First-principles data

Q: What does r2SCAN meta-GGA give for CoTiAs (space group Pnma)?
A: The ρλ product along the least favorable axis is 119 ×10⁻¹⁶ Ω m².

Task: estimate the r2SCAN meta-GGA result for ordered TiGe0.25Si1.75 (space group P-1).
Answer: average Ti Bader charge 1.26 e, average Ge Bader charge -0.85 e and average Si Bader charge -0.60 e

Task: estimate the r2SCAN meta-GGA result for ZnBaB2O5 (space group C2).
Answer: conduction-band effective mass 0.53 mₑ

Task: estimate the r2SCAN+U+rVV10 shifted to the HSE06 gap result for V2HgRbBr8 (space group C2/m).
Answer: RI (λ = 589 nm, close to the ac-plane normal) 1.81, refractive index at 589 nm nearly normal to the bc plane 1.81 and n (λ = 589 nm, E at 5° to c) 2.02